SnLa2SrO6 (space group R3, No. 146) was studied in r2SCAN meta-GGA, where its lowest optical phonon at the zone centre (negative if imaginary) equals 106.2 cm⁻¹, its mean electronic relative permittivity equals 4.010, its long-wavelength refractive index (mean over directions) equals 2.002 and its birefringence (extraordinary less ordinary index) equals -0.065.